[PBEsol] Fe2NiC (Cc) (remark: another spin order may be lower): magnetic moment = 3.42 μB/formula unit
[PBEsol] Lu4Bi3 (I-43d): net magnetic moment = 0.00 μB per formula unit
[r²SCAN+rVV10] CdZnSe2 (R3m, no. 160): magnetic moment = 0.00 μB per formula unit
[r2SCAN] La4AsP3 (R-3m, no. 166): net magnetic moment = 0.00 μB/formula unit
[r2SCAN] TlAgSe (Pnma, no. 62): magnetic moment = 0.00 μB/formula unit
[r²SCAN+D3] ikaite (CaCO3·6H2O): net magnetic moment = 0.00 μB/formula unit
[r²SCAN+U] FeVSi2O6 (Pbca): net magnetic moment = 0.00 μB per formula unit
[r2SCAN] Ba4CuIr2O9 (P1, no. 1): net moment per formula unit = 0.00 μB